DFT results

orthorhombic Rh₇Ir₅ (Cmmm, No. 65) was studied in r2SCAN meta-GGA, where its shortest Rh–Rh bond length equals 2.68 Å, its shortest Ir–Ir bond length equals 2.69 Å and its Rh–Ir nearest-neighbor distance equals 2.69 Å. orthorhombic Mg₃IrGa (Pmmn, No. 59) was studied in r2SCAN meta-GGA, where its Ir–Ga nearest-neighbor distance equals 2.47 Å and its Mg–Ir nearest-neighbor distance equals 2.60 Å. NaVN2 (I-42d) was studied in r2SCAN meta-GGA, where its V–N nearest-neighbor distance equals 1.80 Å and its Na–N nearest-neighbor distance equals 2.46 Å. monoclinic Au₃Sn₃Sb (P2₁/m, No. 11) was studied in r2SCAN meta-GGA, where its Au–Sn nearest-neighbor distance equals 2.71 Å and its Au–Sb nearest-neighbor distance equals 2.81 Å. Within r2SCAN meta-GGA, SrPt2Ga2 (I4/mmm) is found to have a Pt–Ga nearest-neighbor distance of 2.54 Å and a Sr–Pt nearest-neighbor distance of 3.34 Å. MnP2O6 (C2/c) was studied in r²SCAN+U, where its P–O nearest-neighbor distance equals 1.48 Å and its Mn–O nearest-neighbor distance equals 2.09 Å. Within r2SCAN meta-GGA, monoclinic Bi₂WO₆ (bismuth tungsten oxide) (C2/m, No. 12) is found to have a W–O nearest-neighbor distance of 1.77 Å and a Bi–O nearest-neighbor distance of 2.29 Å. Within r²SCAN+U, orthorhombic CaCuPtO₄ (Imma, No. 74) is found to have a Cu–O nearest-neighbor distance of 2.01 Å, a Pt–O nearest-neighbor distance of 2.02 Å and a Ca–O nearest-neighbor distance of 2.19 Å. Within r2SCAN meta-GGA, ScCoRh2C (P4/mmm) is found to have a Co–C nearest-neighbor distance of 1.89 Å, a Rh–C nearest-neighbor distance of 2.04 Å and a Sc–Rh nearest-neighbor distance of 2.79 Å. Within r²SCAN+rVV10, tetragonal Cs₂Li₂TeSe (P4mm, No. 99) is found to have a Li–Se nearest-neighbor distance of 2.74 Å, a Li–Te nearest-neighbor distance of 2.83 Å, a Cs–Li nearest-neighbor distance of 3.57 Å and a Cs–Te nearest-neighbor distance of 3.72 Å. hexagonal EuZnSi (P6₃/mmc, No. 194) was studied in r2SCAN meta-GGA, where its Zn–Si nearest-neighbor distance equals 2.43 Å and its Eu–Zn nearest-neighbor distance equals 3.25 Å. Within r²SCAN+rVV10, tetragonal Hg₂PaBr₅ (I4/mmm, No. 139) is found to have a Pa–Br nearest-neighbor distance of 2.68 Å and a shortest Hg–Hg bond length of 2.86 Å. monoclinic Pt₉SnSb₂ (P2/m, No. 10) was studied in r2SCAN meta-GGA, where its Pt–Sb nearest-neighbor distance equals 2.69 Å, its shortest Pt–Pt bond length equals 2.74 Å and its Pt–Sn nearest-neighbor distance equals 2.82 Å. monoclinic Na₂Sc₂ZrSe₆ (C2/m, No. 12) was studied in r²SCAN+rVV10, where its Zr–Se nearest-neighbor distance equals 2.69 Å, its Sc–Se nearest-neighbor distance equals 2.71 Å and its Na–Se nearest-neighbor distance equals 2.95 Å. Within r2SCAN meta-GGA, orthorhombic Y₃MgPd₃ (Cmcm, No. 63) is found to have a Mg–Pd nearest-neighbor distance of 2.66 Å, a shortest Pd–Pd bond length of 2.79 Å and an Y–Pd nearest-neighbor distance of 2.89 Å. tetragonal LaIr₂GaSi (I4mm, No. 107) was studied in r2SCAN meta-GGA, where its Ir–Si nearest-neighbor distance equals 2.38 Å, its Ir–Ga nearest-neighbor distance equals 2.51 Å and its La–Ga nearest-neighbor distance equals 3.23 Å.